Computed values

Q: What does r²SCAN give for Y2MnCo3 (P63/mmc)?
A: The cell volume (Z = 2) is 197.0 Å³ and the volume per atom is 16.42 Å³.

Task: estimate the HSE06 result for Au3Sc3Sn2Zn (No. 38).
Answer: unit cell volume 359.7 Å³ and number of formula units Z 2

Task: estimate the HSE06 result for CuAl2-type NiTa2.
Answer: unit cell volume 185.4 Å³ and number of atoms in the cell 12

Q: What does MS2 give for Al2TiW (No. 65)?
A: The cell volume V (Z = 2) is 122.9 Å³.

Task: estimate the r2SCAN+rVV10 result for sodium triborate (No. 14).
Answer: cell volume 349.9 Å³ and number of formula units Z 4

Q: What does r²SCAN give for CdSnSr2 (No. 225)?
A: The conventional cell volume is 525.8 Å³, the number of atoms in the cell is 16 and the volume per atom is 32.86 Å³.

Q: What does r²SCAN give for Hg2Tl4SeO (P2/m) (remark: doubtful: it relaxed to a cell whose proportions differ from the given one's by over 8%)?
A: The cell volume is 240.5 Å³ and the number of atoms in the cell is 8.

Q: What does r2SCAN+rVV10 give for Al2In7K7S16 (No. 1)?
A: The unit cell volume is 855.0 Å³, the number of formula units Z is 1 and the volume per atom is 26.72 Å³.

Q: What does LAK give for SSeZn2 (No. 156)?
A: The unit cell volume is 88.10 Å³, the number of formula units Z is 1 and the volume per atom is 22.02 Å³.

Task: estimate the LDA result for CaCl2I2Rb2 (No. 139).
Answer: conventional cell volume 489.5 Å³ and number of atoms in the cell 14

Q: What does r²SCAN give for GeMn2SiY (No. 107)?
A: The unit cell volume (10 atoms) is 174.0 Å³.

Task: estimate the GGA-PBE result for AuGaLiPt (No. 216).
Answer: unit cell volume 250.1 Å³, number of atoms in the cell 16 and volume per atom 15.63 Å³

Q: What does HSE06 give for BC2Zr6 (No. 162)?
A: The unit cell volume is 160.2 Å³ and the number of atoms in the cell is 9.

Task: estimate the GGA-PBEsol result for Nb2CH (No. 164).
Answer: unit cell volume 42.20 Å³ and number of atoms in the cell 4

Task: estimate the PBE+D3(BJ) result for I2P2SnZr (No. 6).
Answer: unit-cell volume 165.1 Å³ and number of formula units Z 1

Q: What does HSE03 give for Ag2Al5Cu2Ir (No. 8)?
A: The conventional cell volume is 313.7 Å³ and the number of atoms in the cell is 20.